Computed values

HSE run on LuZnFeO₄ (R3m) finished: cell volume per atom = 12 Å^3/atom